First-principles data

Formula & Space group & Theory & Result \\
\hline
fcc platinum & - & DFT (PBE) & cell volume V 62.29 Å³; number of atoms in the cell 4 \\
GeSiCSn & P3m1 & PET-MAD-S 1.6 (machine-learned potential) & cell volume V 148.0 Å³; number of atoms in the cell 8; volume per atom 18.50 Å³ \\
ordered Mo₀.₂₅W₀.₇₅ & P2/m & EAM (force field) & cell volume V 63.49 Å³; number of atoms in the cell 4 \\
RbICl₂ (rubidium dichloroiodate) & P6₃/mmc & optB88-vdW & cell volume V 366.5 Å³; number of atoms in the cell 8; volume per atom 45.81 Å³ \\